HSE06 gives weissbergite (thallium antimony disulfide) a cell volume V of 459.9 Å³, a number of atoms in the cell of 16 and a volume per atom of 28.74 Å³. PET-OMAD-S+D3(BJ) (machine-learned potential) gives In6Te2Se3S [Cm] a cell volume V (24 atoms) of 694.0 Å³ and a volume per atom of 28.92 Å³. HSE06 predicts that In3AlAs3Bi [R3m] has a cell volume V (hexagonal axes, Z = 3) of 702.3 Å³. PBE predicts that yttrium monoaluminate [R32, no. 155] has a cell volume V (hexagonal axes) of 349.1 Å³, a number of atoms in the cell of 30 and a volume per atom of 11.64 Å³. r2SCAN gives hexagonal niobium diboride a cell volume V (3 atoms) of 27.72 Å³. HSE12 gives IrRhPt10 [C2/m, no. 12] a cell volume V (24 atoms) of 356.5 Å³ and a volume per atom of 14.86 Å³. PET-MAD-S 1.6+D3(BJ) (machine-learned potential) predicts that rutile MgF2 [P42/mnm] has a cell volume V (6 atoms) of 64.16 Å³. r²SCAN+rVV10 gives GeGa2Sb2Te7 [P3m1, no. 156] a cell volume V (Z = 1) of 351.6 Å³ and a volume per atom of 29.30 Å³. MACE-MPA-0 (machine-learned potential) gives WRuIr2O8 [Pmmm, no. 47] a cell volume V (12 atoms) of 136.3 Å³. r²SCAN+rVV10 gives Tb5Ag2Sb [Pna21] a cell volume V (32 atoms) of 848.3 Å³. PET-OMat-S (machine-learned potential) predicts that Ga5AlSb6 [Pm, no. 6] has a cell volume V (12 atoms) of 360.6 Å³ and a volume per atom of 30.05 Å³. MACE-MPA-0 (machine-learned potential) gives NaBiSe2 [R3m, no. 160] a cell volume V (hexagonal axes) of 423.8 Å³ and a number of formula units Z of 3. PBEsol gives Au3Cd [Pm-3m] a cell volume V (4 atoms) of 70.14 Å³ and a volume per atom of 17.53 Å³. PBEsol predicts that Y2TaNbO8 [C2, no. 5] has a cell volume V (24 atoms) of 289.8 Å³. r2SCAN predicts that YAuAs [P6_3/mmc, no. 194] has a cell volume V of 261.1 Å³, a number of atoms in the cell of 12 and a volume per atom of 21.76 Å³. HSE06 gives HfZrBi [I4/mmm, no. 139] a cell volume V (12 atoms) of 279.8 Å³.